Calculated properties

According to r2SCAN+U, Mg24Zn4PdV3O32 (No. 71) has a volume of the conventional unit cell (Z = 2) of 1226 Å³.
At the r2SCAN level, Y3Zn2Ga9 (Immm) shows a volume of the conventional unit cell (28 atoms) of 514.9 Å³ and a volume per atom of 18.39 Å³.
At the HSE06 level, Cs2ThCl6 (No. 225) shows a volume of the conventional unit cell (Z = 4) of 1341 Å³.
At the r2SCAN+rVV10 level, CoCu5 (No. 123) shows a volume of the conventional unit cell (6 atoms) of 67.35 Å³.
According to SevenNet-l3i5 (machine-learned potential), GeGa2Te4 (No. 119) has a volume of the conventional unit cell of 395.1 Å³ and a number of atoms in the cell of 14.
According to optB88-vdW, CsCaAs (No. 129) has a volume of the conventional unit cell of 218.5 Å³ and a number of atoms in the cell of 6.
At the MACE-MPA-0 (machine-learned potential) level, tetragonal KNbO3 shows a volume of the conventional unit cell (5 atoms) of 68.71 Å³.
According to rev-vdW-DF2, Li2SnSTe2 (No. 156) has a volume of the conventional unit cell (6 atoms) of 146.0 Å³.